DFT results

## Cu4 Ge1 S8 Si1 Zn2 [Amm2, no. 38]
DFT (r2SCAN) results
m_e*: 0.25 m0

## Ba4In2Te2Se5 [P4/mbm]
perturbation theory (r²SCAN) results
optical dielectric constant (AMSET input): 6.3